Simulation summary

Q: What does PBEsol give for GeP3 (R-3m)?
A: The unit-cell volume (hexagonal axes) is 409.3 Å³ and the number of formula units Z is 6.

Task: estimate the PBEsol result for PdAuIn4Sb4 (C222).
Answer: cell volume (20 atoms) 486.9 Å³

Q: What does PBEsol give for CdBe4S3Te2 (Imm2)?
A: The unit cell volume is 381.2 Å³ and the number of formula units Z is 2.

Task: estimate the r2SCAN result for YTiTaO6 (P21/c).
Answer: unit-cell volume (Z = 4) 421.2 Å³

Q: What does r2SCAN+rVV10 give for Sc2CBr2 (R-3m)?
A: The unit-cell volume (hexagonal axes, 15 atoms) is 297.9 Å³.

Q: What does PBEsol give for Ta3SiC4 (P-43m)?
A: The cell volume V is 103.9 Å³ and the number of atoms in the cell is 8.

Q: What does PBEsol give for CuGaS2 (R-3m)?
A: The volume of the unit cell (hexagonal axes) is 227.4 Å³ and the number of formula units Z is 3.

Task: estimate the r2SCAN result for WMoS4 (Pnma).
Answer: unit cell volume 462.2 Å³ and number of formula units Z 4

Task: estimate the r2SCAN result for berlinite (AlPO4) (P3121).
Answer: unit cell volume (Z = 3) 232.7 Å³ and volume per atom 12.93 Å³

Task: estimate the r2SCAN+U result for NiSnWO6 (P312).
Answer: unit cell volume 102.5 Å³ and number of atoms in the cell 9

Task: estimate the r2SCAN+D3(BJ) result for SnTiSe2Te2 (P3m1).
Answer: unit cell volume (6 atoms) 163.0 Å³

Q: What does PBEsol give for half-Heusler TiNiGe (F-43m)?
A: The unit cell volume (12 atoms) is 174.8 Å³ and the volume per atom is 14.57 Å³.

Q: What does r2SCAN give for NbCoCuAl4 (P4/mmm)?
A: The volume of the conventional unit cell is 102.3 Å³ and the number of formula units Z is 1.

Q: What does SevenNet-0+D3(BJ) (machine-learned potential) give for β-Si3N4?
A: The volume of the conventional unit cell (Z = 2) is 146.4 Å³.

Q: What does B3LYP give for AuScO2 (R-3m)?
A: The conventional cell volume (hexagonal axes, Z = 3) is 171.2 Å³.

Q: What does PET-OMat-S (machine-learned potential) give for ordered Mg0.5Hg0.25Zn0.25Se0.25Te0.75 (Pm)?
A: The unit cell volume is 255.3 Å³ and the number of atoms in the cell is 8.

Task: estimate the r2SCAN result for LaV2B2 (I4/mmm).
Answer: unit-cell volume (Z = 2) 155.2 Å³ and volume per atom 15.52 Å³

Task: estimate the PBE result for zinc-blende Si0.5Ge0.5.
Answer: volume of the conventional unit cell 176.8 Å³ and number of atoms in the cell 8

Q: What does PET-OMAD-S (machine-learned potential) give for CsYSnCl6 (P312)?
A: The unit cell volume (9 atoms) is 328.2 Å³.

Task: estimate the r2SCAN result for CoCu5 (Cmmm).
Answer: volume of the conventional unit cell (Z = 2) 138.0 Å³

Task: estimate the r2SCAN result for La2Rh3AuAs4 (P-4m2).
Answer: cell volume V 192.6 Å³, number of atoms in the cell 10 and volume per atom 19.26 Å³

Q: What does r2SCAN give for Mn5Co6Ga (Cmmm)?
A: The volume of the unit cell is 274.3 Å³, the number of atoms in the cell is 24 and the volume per atom is 11.43 Å³.

Task: estimate the r2SCAN result for GdCoC (P42/mmc).
Answer: unit cell volume (6 atoms) 93.96 Å³

Task: estimate the GFN1-xTB (tight binding) result for In3GaAl2As6 (P3m1).
Answer: conventional cell volume (12 atoms) 296.2 Å³ and volume per atom 24.68 Å³